Simulation summary

Cd vacancy in MgCd7Te8 (space group F-43m) (site 4b at 0.5 0.5 0.5, in the growth that favours it most) was studied in r2SCAN+rVV10 with HSE06 band edges (remark: further charges may be stable), where its defect formation energy with E_F halfway between the VBM and CBM equals 1.20 eV.
Sb_{Bi} in BiMgSbSr2 (space group Cmc2_1, no. 36) (defect formation energy minimized over growth conditions) was studied in r2SCAN+rVV10 with HSE06 band edges, where its defect formation energy with E_F halfway between the VBM and CBM equals -0.07 eV.
Te on Sb's site in Sb2Te3 (space group C2/m) (site 4i at 0.24 0 0.68, in the growth that favours it most) was studied in r2SCAN+rVV10 with HSE06 band edges, where its defect formation energy with E_F halfway between the VBM and CBM equals 0.46 eV.
V_{Te} in tetradymite Bi2STe2 (defect formation energy minimized over growth conditions) was studied in r2SCAN+rVV10 with HSE06 band edges (remark: further charges may be stable), where its defect formation energy with E_F halfway between the VBM and CBM equals 0.93 eV.
Within r2SCAN+rVV10 with HSE06 band edges, Li_{Ca} in CaF6Sn2 (space group P-1, no. 2) (defect formation energy minimized over growth conditions) is found to have a defect formation energy with E_F halfway between the VBM and CBM of 0.82 eV.
Within r2SCAN+rVV10 with HSE06 band edges, Ba vacancy in BaCaMgAsP (space group Cmc21) (in the growth that favours it most) is found to have a defect formation energy with E_F halfway between the VBM and CBM of 1.94 eV.
V_{Ba} in Ba2Sb2Zn (space group Ibam, no. 72) (defect formation energy minimized over growth conditions) was studied in r2SCAN+rVV10 with HSE06 band edges, where its defect formation energy with E_F halfway between the VBM and CBM equals 1.24 eV.
Within r2SCAN+rVV10 with HSE06 band edges, P on S's site in TiS3 (space group P21/m) (site 2e at 0.03 0.25 0.82, in the growth that favours it most) is found to have a defect formation energy with E_F halfway between the VBM and CBM of 2.05 eV.
F_{O} in HInO4Se (space group P-1, no. 2) (2i site at (0.35, 0.88, 0.31), under the growth conditions most favorable for the defect) was studied in r2SCAN with HSE06 band edges (remark: further charges may be stable), where its defect formation energy with E_F halfway between the VBM and CBM equals 0.68 eV.
Within r2SCAN+rVV10 with HSE06 band edges, F_{Se} in Mg3Se2Te (space group Cc, no. 9) (4a (0.39, 0.25, 0.63), allowed μ_i giving the lowest defect ΔH_f) is found to have a defect formation energy with E_F halfway between the VBM and CBM of 1.16 eV.
S_{F} in yttrium fluoroselenide (YSeF) (space group P2_1/m, no. 11) (Wyck. 2e, frac. coords 1.02 0.25 0.55, defect's lowest-energy growth limit) was studied in r2SCAN with HSE06 band edges, where its defect formation energy with E_F halfway between the VBM and CBM equals 0.87 eV.
Al_{Mg} in Cu2MgSSiTe3 (space group Cm, no. 8) (defect formation energy minimized over growth conditions) was studied in r2SCAN+rVV10 with HSE06 band edges, where its defect formation energy with E_F halfway between the VBM and CBM equals 0.66 eV.
Within r2SCAN with HSE06 band edges, Cl on O's site in Ag6Mo10O33 (space group P-1) (site 2i at 0.04 0.62 0.63, in equilibrium with the phases into which the crystal would decompose) is found to have a defect formation energy with E_F halfway between the VBM and CBM of 1.35 eV.
H_{i} in Mg3MoN4 (space group Pmn2_1, no. 31) (defect formation energy minimized over growth conditions) was studied in r2SCAN with HSE06 band edges, where its defect formation energy with E_F halfway between the VBM and CBM equals 1.29 eV.
Within r2SCAN with HSE06 band edges, V_{Au} in AuBaFS (space group Cmme, no. 67) (defect formation energy minimized over growth conditions) is found to have a defect formation energy with E_F halfway between the VBM and CBM of -0.21 eV.
Within r2SCAN with HSE06 band edges, Si_{Al} in monoclinic AlGaO3 (defect formation energy minimized over growth conditions) (remark: further charges may be stable) is found to have a defect formation energy with E_F halfway between the VBM and CBM of 0.38 eV.